Simulation summary

compound	space group	system	method	remark	result
Ga4SnS7	Pc, monoclinic	S vacancy defect, site 2a at 0.36 0.42 0.69	r2SCAN with HSE06 band edges	-	number of unpaired spins in charge state +2 0.00; number of unpaired spins in charge state 0 0.00; number of unpaired spins in charge state -1 1; number of unpaired spins in charge state -2 0.00
SrSc2(SeO3)4	P-1, triclinic	substitutional Cl on the O site, site 2i at 0.15 0.65 0.9	r2SCAN with HSE06 band edges	-	number of unpaired spins in charge state +1 0.00; number of unpaired spins in charge state 0 1; number of unpaired spins in charge state -1 0.00
β-zinc diphosphide	P2_1/c, monoclinic	substitutional Se on the P site, site 4e at 0.38 0.57 0.72	r2SCAN with HSE06 band edges	-	number of unpaired spins in charge state +1 0.00; number of unpaired spins in charge state 0 1; number of unpaired spins in charge state -1 0.00
chalcopyrite-type zinc tin phosphide	-	Sn antisite on the Zn site	r2SCAN with HSE06 band edges	-	number of unpaired spins in charge state +2 0.00; number of unpaired spins in charge state +1 1; number of unpaired spins in charge state 0 0.00
sodium zinc phosphate	P2_1/c, monoclinic	Zn antisite on the Na site	r2SCAN with HSE06 band edges	-	number of unpaired spins in charge state +1 0.00; number of unpaired spins in charge state 0 1; number of unpaired spins in charge state -1 0.00
calcium metagermanate	I4_1/a, tetragonal	Ca interstitial	r2SCAN with HSE06 band edges	-	number of unpaired spins in charge state +2 0.00; number of unpaired spins in charge state +1 1; number of unpaired spins in charge state 0 0.00
Zn2TeSe	Cm, monoclinic	substitutional Ni on the Zn site, site 2a at 0.24 0 0.75	r2SCAN+rVV10 with HSE06 band edges	-	number of unpaired spins in charge state 0 2; number of unpaired spins in charge state -1 1
MgTa2Ir3Sb3	Cc, monoclinic	Ta vacancy defect, site 4a at 0.0 0.42 0.01	r2SCAN with HSE06 band edges	further charges may be stable	number of unpaired spins in charge state 0 1; number of unpaired spins in charge state -1 0.00; number of unpaired spins in charge state -3 2
CaLaGa3S7	P2_1, monoclinic	substitutional Mg on the Ga site, site 2a at 0.51 0.15 0.76	r2SCAN with HSE06 band edges	-	number of unpaired spins in charge state +1 0.00; number of unpaired spins in charge state 0 1; number of unpaired spins in charge state -1 0.00
WMoS4	Cmm2, orthorhombic	S antisite on the W site	r2SCAN+rVV10 with HSE06 band edges	-	number of unpaired spins in charge state 0 0.00; number of unpaired spins in charge state -1 1; number of unpaired spins in charge state -2 0.00
MgCd3O4	P-43m, cubic	Mg antisite on the Cd site	r2SCAN with HSE06 band edges	-	number of unpaired spins in charge state +1 1; number of unpaired spins in charge state 0 0.00
Mg2GeS4	Pnma, orthorhombic	Ge antisite on the S site, site 8d at 0.17 0.52 0.25	r2SCAN with HSE06 band edges	-	number of unpaired spins in charge state +3 1; number of unpaired spins in charge state +2 0.00; number of unpaired spins in charge state +1 1; number of unpaired spins in charge state 0 2; number of unpaired spins in charge state -1 1; number of unpaired spins in charge state -2 0.00
α-PbO2-type magnesium fluoride	-	substitutional Zn on the Mg site	r2SCAN with HSE06 band edges	further charges may be stable	number of unpaired spins in charge state +1 1; number of unpaired spins in charge state 0 0.00; number of unpaired spins in charge state -2 0.00
h-boron nitride	-	substitutional Ca on the B site	r2SCAN+rVV10 with HSE06 band edges	-	number of unpaired spins in charge state +1 2; number of unpaired spins in charge state 0 1; number of unpaired spins in charge state -1 0.00
α-KHF2	I4/mcm	interstitial Cu	r2SCAN with HSE06 band edges	-	number of unpaired spins in charge state +2 1; number of unpaired spins in charge state +1 0.00; number of unpaired spins in charge state 0 1; number of unpaired spins in charge state -1 0.00
half-Heusler ScPtSb	-	substitutional N on the Sb site	r2SCAN with HSE06 band edges	further charges may be stable	number of unpaired spins in charge state -1 1; number of unpaired spins in charge state -2 0.00; number of unpaired spins in charge state -3 1; number of unpaired spins in charge state -4 0.00
GaAlSb2	I-42d	Al vacancy	r2SCAN+rVV10 with HSE06 band edges	further charges may be stable	number of unpaired spins in charge state +1 0.00; number of unpaired spins in charge state -1 0.00; number of unpaired spins in charge state -2 1; number of unpaired spins in charge state -3 0.00
Ba3Sc4O9	R-3m, rhombohedral	substitutional Cl on the O site, site 18h at 0.16 0.84 0.78	r2SCAN with HSE06 band edges	further charges may be stable	number of unpaired spins in charge state +1 0.00; number of unpaired spins in charge state 0 1
osmium ditelluride	Pnnm, orthorhombic	substitutional As on the Te site	r2SCAN with HSE06 band edges	-	number of unpaired spins in charge state +1 0.00; number of unpaired spins in charge state 0 1; number of unpaired spins in charge state -1 0.00
α-TeO2	P41212	interstitial Li	r2SCAN with HSE06 band edges	-	number of unpaired spins in charge state +1 0.00; number of unpaired spins in charge state 0 1
AgMg2InSe4	Cm, monoclinic	In vacancy defect	r2SCAN+rVV10 with HSE06 band edges	-	number of unpaired spins in charge state -1 0.00; number of unpaired spins in charge state -2 1
columbite magnesium niobate	-	Mg vacancy defect	r2SCAN with HSE06 band edges	further charges may be stable	number of unpaired spins in charge state +3 1; number of unpaired spins in charge state +2 2; number of unpaired spins in charge state +1 1; number of unpaired spins in charge state -2 0.00
Ba3Te2O9	P6_3/mmc, hexagonal	substitutional Sb on the Te site	r2SCAN with HSE06 band edges	-	number of unpaired spins in charge state 0 1; number of unpaired spins in charge state -1 0.00
Ba4PtTi2O10	Cmce, orthorhombic	substitutional N on the O site, site 16g at 0.23 0.11 0.96	r2SCAN with HSE06 band edges	-	number of unpaired spins in charge state +1 2; number of unpaired spins in charge state 0 1; number of unpaired spins in charge state -1 0.00